[GLLB-SC] AlB3N4 [No. 115], -1.5% uniaxial strain along [110]: calculated band gap = 5.40 eV
[LDA] NaZnCl3 (sodium zinc chloride) [No. 36]: calculated band gap = 3.67 eV
[r²SCAN] K3LiPb2O6 [C2/m]: calculated band gap = 2.02 eV
[HSE06] Cu2HgSnTe1.5S2.5 [No. 121], substitutionally disordered alloy: calculated band gap = 0.46 eV
[HSE06] K2MgSiTe4 [No. 121]: calculated band gap = 1.97 eV
[GGA-PBEsol] BaPbTi2O6 [Amm2], +0.8% uniaxial strain along [010]: calculated band gap = 2.33 eV
[r²SCAN] PdAsS [No. 29]: calculated band gap = 0.00 eV
[r²SCAN+U] CaMg30NiO32 (calcium magnesium nickel oxide) [No. 123]: calculated band gap = 4.34 eV
[r²SCAN] TlLuCl6 (thallium lutetium chloride) [No. 148]: calculated band gap = 2.29 eV
[revM11] Ag2AlBiO4 (silver aluminum bismuth oxide) [No. 10]: calculated band gap = 6.95 eV
[r²SCAN] intermetallic BaU4Pt5 [No. 63]: calculated band gap = 0.00 eV
[HSE06] ordered In0.25Ga0.75As0.75Sb0.25 [No. 160]: calculated band gap = 0.00 eV
[r²SCAN] Hf3Co4Ge2Si2 [Immm]: calculated band gap = 0.00 eV
[r²SCAN] CdZnTe2 [Pna21], -2.4% uniaxial strain along [001]: calculated band gap = 1.52 eV
[r²SCAN] K2NiO2 (potassium nickel oxide), (110)-oriented slab, about 11 Å thick, with Fe for the outermost Ni: calculated band gap = 1.08 eV
[HSE06] W3MoTe2Se4S2 [P3m1]: calculated band gap = 0.00 eV
[HSE06] KOH·H2O [No. 14]: calculated band gap = 6.29 eV
[GGA-PBEsol] Al2SSe2 [No. 109], at 1 GPa: calculated band gap = 2.36 eV
[G0W0 with spin-orbit coupling] Li2SnO3 (lithium tin oxide) [No. 15]: calculated band gap = 5.39 eV
[HSE06] Sr3GaO (strontium gallium oxide) [No. 221]: calculated band gap = 0.00 eV
[r²SCAN+SOC] intermetallic SrPdAl3 [No. 42]: calculated band gap = 0.00 eV
[HSE06] CsMg4SbBi2 [No. 123]: calculated band gap = 1.31 eV
[r²SCAN+U] CaFeO2Cl [C2/m]: calculated band gap = 2.72 eV
[HSE06] Ba4Y2Cu6NiO15 [Cm]: calculated band gap = 0.00 eV